When electrons in B2 Ba1 Be2 O6 (Fddd, no. 70) is calculated with HSE06+SOC, the thermopower at 300 K for a doping level of 1e+18 cm⁻³ is -410 μV K⁻¹, the thermopower at 300 K for a doping level of 1e+19 cm⁻³ is -218 μV K⁻¹, the thermopower at 300 K for a doping level of 1e+20 cm⁻³ is -75 μV K⁻¹ and the thermopower at 300 K for a doping level of 1e+21 cm⁻³ is -44 μV K⁻¹.
We ran HSE06+SOC on electrons in HfZr2Ni3PdAs4 (Pm) and found that its thermopower at 300 K for a doping level of 1e+18 cm⁻³ is 6 μV K⁻¹, its thermopower at 300 K for a doping level of 1e+19 cm⁻³ is 5 μV K⁻¹, its thermopower at 300 K for a doping level of 1e+20 cm⁻³ is 2 μV K⁻¹ and its thermopower at 300 K for a doping level of 1e+21 cm⁻³ is -17 μV K⁻¹.
When electrons in Y3AlC3 (Pmma) is calculated with HSE06+SOC, the thermopower at 300 K for a doping level of 1e+18 cm⁻³ is 0 μV K⁻¹ and the thermopower at 300 K for a doping level of 1e+19 cm⁻³ is 0 μV K⁻¹.
We ran HSE06+SOC on electrons in BaCuAs (P-6m2) and found that its thermopower at 300 K for a doping level of 1e+18 cm⁻³ is -752 μV K⁻¹, its thermopower at 300 K for a doping level of 1e+19 cm⁻³ is -554 μV K⁻¹, its thermopower at 300 K for a doping level of 1e+20 cm⁻³ is -356 μV K⁻¹ and its thermopower at 300 K for a doping level of 1e+21 cm⁻³ is -163 μV K⁻¹.
When holes in SrCd2As2 (P-3m1) is calculated with HSE06+SOC, the thermopower at 300 K for a doping level of 1e+18 cm⁻³ is 366 μV K⁻¹, the thermopower at 300 K for a doping level of 1e+19 cm⁻³ is 204 μV K⁻¹, the thermopower at 300 K for a doping level of 1e+20 cm⁻³ is 88 μV K⁻¹ and the thermopower at 300 K for a doping level of 1e+21 cm⁻³ is 32 μV K⁻¹.
When holes in Be2TeSe (I-42d) is calculated with r2SCAN+SOC, the thermopower at 300 K for a doping level of 1e+18 cm⁻³ is 456 μV K⁻¹, the thermopower at 300 K for a doping level of 1e+19 cm⁻³ is 269 μV K⁻¹, the thermopower at 300 K for a doping level of 1e+20 cm⁻³ is 119 μV K⁻¹ and the thermopower at 300 K for a doping level of 1e+21 cm⁻³ is 38 μV K⁻¹.
We ran HSE06+SOC on electrons in kesterite Cu2BeSnSe4 and found that its thermopower at 300 K for a doping level of 1e+18 cm⁻³ is -264 μV K⁻¹, its thermopower at 300 K for a doping level of 1e+19 cm⁻³ is -132 μV K⁻¹ and its thermopower at 300 K for a doping level of 1e+20 cm⁻³ is -72 μV K⁻¹.
When holes in Au2S (Pn-3m) is calculated with HSE06+SOC, the thermopower at 300 K for a doping level of 1e+18 cm⁻³ is 405 μV K⁻¹, the thermopower at 300 K for a doping level of 1e+19 cm⁻³ is 218 μV K⁻¹, the thermopower at 300 K for a doping level of 1e+20 cm⁻³ is 87 μV K⁻¹ and the thermopower at 300 K for a doping level of 1e+21 cm⁻³ is 40 μV K⁻¹.
We ran r2SCAN+SOC on holes in C3 F1 La2 Na1 O9 (P-6m2, no. 187) and found that its thermopower at 300 K for a doping level of 1e+18 cm⁻³ is 612 μV K⁻¹, its thermopower at 300 K for a doping level of 1e+19 cm⁻³ is 413 μV K⁻¹, its thermopower at 300 K for a doping level of 1e+20 cm⁻³ is 216 μV K⁻¹ and its thermopower at 300 K for a doping level of 1e+21 cm⁻³ is 46 μV K⁻¹.
We ran r2SCAN+SOC on electrons in O6 Sb1 Sr2 Y1 (P2_1/c, no. 14) and found that its thermopower at 300 K for a doping level of 1e+18 cm⁻³ is -394 μV K⁻¹, its thermopower at 300 K for a doping level of 1e+19 cm⁻³ is -206 μV K⁻¹, its thermopower at 300 K for a doping level of 1e+20 cm⁻³ is -94 μV K⁻¹ and its thermopower at 300 K for a doping level of 1e+21 cm⁻³ is -44 μV K⁻¹.
When holes in As1 F1 Sr1 Zn1 (P4/nmm, no. 129) is calculated with HSE06+SOC, the thermopower at 300 K for a doping level of 1e+18 cm⁻³ is 510 μV K⁻¹, the thermopower at 300 K for a doping level of 1e+19 cm⁻³ is 316 μV K⁻¹, the thermopower at 300 K for a doping level of 1e+20 cm⁻³ is 157 μV K⁻¹ and the thermopower at 300 K for a doping level of 1e+21 cm⁻³ is 52 μV K⁻¹.
We ran r2SCAN+SOC on electrons in InTe (R3m) (remark: The undoped crystal's own electrons and holes change the coefficient by 10 μV/K or more up to 10¹⁸ per cm³ at 900 K, and the second set's often at heavier doping and lower temperature too. Those values hang on the gap, and on giving electrons and holes the same relaxation time. r2SCAN usually makes a gap too narrow. HSE06 gives these bands a gap of 0.90 eV) and found that its thermopower at 300 K for a doping level of 1e+18 cm⁻³ is -446 μV K⁻¹, its thermopower at 300 K for a doping level of 1e+19 cm⁻³ is -252 μV K⁻¹, its thermopower at 300 K for a doping level of 1e+20 cm⁻³ is -94 μV K⁻¹ and its thermopower at 300 K for a doping level of 1e+21 cm⁻³ is -31 μV K⁻¹.
When electrons in ZrSnTe (P4/nmm) is calculated with r2SCAN+SOC (remark: The undoped crystal's own electrons and holes change the coefficient by 10 μV/K or more up to 10²¹ per cm³ at 300 K, up to 10²¹ at 600 K and up to 10²¹ at 900 K, and the second set's often at heavier doping and lower temperature too. Those values, of which some even have their sign reversed, hang on the overlap, and on giving electrons and holes the same relaxation time. r2SCAN can close a real gap. HSE06 gives these bands no gap), the thermopower at 300 K for a doping level of 1e+20 cm⁻³ is -12 μV K⁻¹ and the thermopower at 300 K for a doping level of 1e+21 cm⁻³ is -33 μV K⁻¹.
We ran r2SCAN+SOC on holes in keatite silicon(IV) oxide (remark: The holes are so heavy that they may hop rather than move in bands, which the calculation assumes) and found that its thermopower at 300 K for a doping level of 1e+18 cm⁻³ is 764 μV K⁻¹, its thermopower at 300 K for a doping level of 1e+19 cm⁻³ is 566 μV K⁻¹, its thermopower at 300 K for a doping level of 1e+20 cm⁻³ is 367 μV K⁻¹ and its thermopower at 300 K for a doping level of 1e+21 cm⁻³ is 167 μV K⁻¹.
We ran HSE06+SOC on holes in ordered Sc2Se2.5S0.5 (C2/m, no. 12) and found that its thermopower at 300 K for a doping level of 1e+18 cm⁻³ is 446 μV K⁻¹, its thermopower at 300 K for a doping level of 1e+19 cm⁻³ is 258 μV K⁻¹, its thermopower at 300 K for a doping level of 1e+20 cm⁻³ is 109 μV K⁻¹ and its thermopower at 300 K for a doping level of 1e+21 cm⁻³ is 37 μV K⁻¹.
We ran HSE06 on holes in Cu1 Ge1 Ho1 (P6_3/mmc, no. 194) and found that its thermopower at 300 K for a doping level of 1e+18 cm⁻³ is -12 μV K⁻¹, its thermopower at 300 K for a doping level of 1e+19 cm⁻³ is -12 μV K⁻¹, its thermopower at 300 K for a doping level of 1e+20 cm⁻³ is -12 μV K⁻¹ and its thermopower at 300 K for a doping level of 1e+21 cm⁻³ is -8 μV K⁻¹.
When electrons in O11 Sr3 Te4 (P-1, no. 2) is calculated with r2SCAN+SOC, the thermopower at 300 K for a doping level of 1e+18 cm⁻³ is -615 μV K⁻¹, the thermopower at 300 K for a doping level of 1e+19 cm⁻³ is -417 μV K⁻¹, the thermopower at 300 K for a doping level of 1e+20 cm⁻³ is -222 μV K⁻¹ and the thermopower at 300 K for a doping level of 1e+21 cm⁻³ is -45 μV K⁻¹.
We ran HSE06+SOC on electrons in Ba3 Bi2 Ca1 O9 (P-3m1, no. 164) and found that its thermopower at 300 K for a doping level of 1e+18 cm⁻³ is -315 μV K⁻¹, its thermopower at 300 K for a doping level of 1e+19 cm⁻³ is -138 μV K⁻¹ and its thermopower at 300 K for a doping level of 1e+20 cm⁻³ is -37 μV K⁻¹.
When holes in filled skutterudite ThFe4P12 is calculated with r2SCAN+SOC (remark: The undoped crystal's own electrons and holes change the coefficient by 10 μV/K or more up to 10¹⁸ per cm³ at 900 K, and the second set's often at heavier doping and lower temperature too. Those values hang on the gap, and on giving electrons and holes the same relaxation time. r2SCAN usually makes a gap too narrow. HSE06 gives these bands a gap of 1.05 eV), the thermopower at 300 K for a doping level of 1e+18 cm⁻³ is 342 μV K⁻¹, the thermopower at 300 K for a doping level of 1e+19 cm⁻³ is 160 μV K⁻¹ and the thermopower at 300 K for a doping level of 1e+20 cm⁻³ is 48 μV K⁻¹.
We ran r2SCAN+SOC on holes in Ag1 Ba1 S1 Sc1 Se2 (Cmcm, no. 63) and found that its thermopower at 300 K for a doping level of 1e+18 cm⁻³ is 434 μV K⁻¹, its thermopower at 300 K for a doping level of 1e+19 cm⁻³ is 243 μV K⁻¹, its thermopower at 300 K for a doping level of 1e+20 cm⁻³ is 99 μV K⁻¹ and its thermopower at 300 K for a doping level of 1e+21 cm⁻³ is 41 μV K⁻¹.
When holes in Cu1 In1 S1 Se1 (Cc, no. 9) is calculated with r2SCAN+SOC (remark: The undoped crystal's own electrons and holes change the coefficient by 10 μV/K or more up to 10¹⁸ per cm³ at 300 K, up to 10¹⁹ at 600 K and up to 10²⁰ at 900 K, and the second set's often at heavier doping and lower temperature too. Those values, of which some even have their sign reversed, hang on the gap, and on giving electrons and holes the same relaxation time. r2SCAN usually makes a gap too narrow. HSE06 gives these bands a gap of 1.00 eV), the thermopower at 300 K for a doping level of 1e+18 cm⁻³ is 549 μV K⁻¹, the thermopower at 300 K for a doping level of 1e+19 cm⁻³ is 381 μV K⁻¹, the thermopower at 300 K for a doping level of 1e+20 cm⁻³ is 207 μV K⁻¹ and the thermopower at 300 K for a doping level of 1e+21 cm⁻³ is 76 μV K⁻¹.
When holes in Cd2 O1 Se1 (I-42d, no. 122) is calculated with r2SCAN+SOC (remark: The undoped crystal's own electrons and holes change the coefficient by 10 μV/K or more up to 10¹⁸ per cm³ at 300 K, up to 10¹⁹ at 600 K and up to 10²⁰ at 900 K, and the second set's often at heavier doping and lower temperature too. Those values, of which some even have their sign reversed, hang on the gap, and on giving electrons and holes the same relaxation time. r2SCAN usually makes a gap too narrow. HSE06 gives these bands a gap of 0.81 eV), the thermopower at 300 K for a doping level of 1e+18 cm⁻³ is 529 μV K⁻¹, the thermopower at 300 K for a doping level of 1e+19 cm⁻³ is 345 μV K⁻¹, the thermopower at 300 K for a doping level of 1e+20 cm⁻³ is 174 μV K⁻¹ and the thermopower at 300 K for a doping level of 1e+21 cm⁻³ is 71 μV K⁻¹.
We ran r2SCAN+SOC on electrons in dithallium triselenide (Tl2Se3) (C2/c, no. 15) (remark: The undoped crystal's own electrons and holes change the coefficient by 10 μV/K or more up to 10¹⁸ per cm³ at 900 K, and the second set's often at heavier doping and lower temperature too. Those values hang on the gap, and on giving electrons and holes the same relaxation time. r2SCAN usually makes a gap too narrow. HSE06 gives these bands a gap of 0.97 eV) and found that its thermopower at 300 K for a doping level of 1e+18 cm⁻³ is -385 μV K⁻¹, its thermopower at 300 K for a doping level of 1e+19 cm⁻³ is -204 μV K⁻¹, its thermopower at 300 K for a doping level of 1e+20 cm⁻³ is -95 μV K⁻¹ and its thermopower at 300 K for a doping level of 1e+21 cm⁻³ is -42 μV K⁻¹.
When holes in K2UGeO6 (P42/m) is calculated with HSE06+SOC (remark: The holes are so heavy that they may hop rather than move in bands, which the calculation assumes), the thermopower at 300 K for a doping level of 1e+18 cm⁻³ is 678 μV K⁻¹, the thermopower at 300 K for a doping level of 1e+19 cm⁻³ is 480 μV K⁻¹, the thermopower at 300 K for a doping level of 1e+20 cm⁻³ is 284 μV K⁻¹ and the thermopower at 300 K for a doping level of 1e+21 cm⁻³ is 109 μV K⁻¹.
We ran HSE06+SOC on holes in pyrite-type SiN2 and found that its thermopower at 300 K for a doping level of 1e+18 cm⁻³ is 657 μV K⁻¹, its thermopower at 300 K for a doping level of 1e+19 cm⁻³ is 459 μV K⁻¹, its thermopower at 300 K for a doping level of 1e+20 cm⁻³ is 263 μV K⁻¹ and its thermopower at 300 K for a doping level of 1e+21 cm⁻³ is 88 μV K⁻¹.
We ran HSE06+SOC on holes in potassium hexahydroxyplumbate (K2Pb(OH)6) (R-3, no. 148) and found that its thermopower at 300 K for a doping level of 1e+18 cm⁻³ is 786 μV K⁻¹, its thermopower at 300 K for a doping level of 1e+19 cm⁻³ is 587 μV K⁻¹, its thermopower at 300 K for a doping level of 1e+20 cm⁻³ is 389 μV K⁻¹ and its thermopower at 300 K for a doping level of 1e+21 cm⁻³ is 193 μV K⁻¹.
When holes in SmNbO4 (C2/c) is calculated with r2SCAN+SOC, the thermopower at 300 K for a doping level of 1e+18 cm⁻³ is 632 μV K⁻¹, the thermopower at 300 K for a doping level of 1e+19 cm⁻³ is 435 μV K⁻¹, the thermopower at 300 K for a doping level of 1e+20 cm⁻³ is 248 μV K⁻¹ and the thermopower at 300 K for a doping level of 1e+21 cm⁻³ is 109 μV K⁻¹.
When electrons in As1 Ga3 Se1 Te2 (Cm, no. 8) is calculated with HSE06+SOC, the thermopower at 300 K for a doping level of 1e+18 cm⁻³ is -305 μV K⁻¹, the thermopower at 300 K for a doping level of 1e+19 cm⁻³ is -174 μV K⁻¹, the thermopower at 300 K for a doping level of 1e+20 cm⁻³ is -81 μV K⁻¹ and the thermopower at 300 K for a doping level of 1e+21 cm⁻³ is -25 μV K⁻¹.